Simulation summary

| compound | space group | functional | energy of the dominant peak in the electron energy-loss spectrum from time-dependent DFT [eV] |
|---|---|---|---|
| MnCr₂Mo₃B₄ | Pm | time-dependent r2SCAN | 25.7 |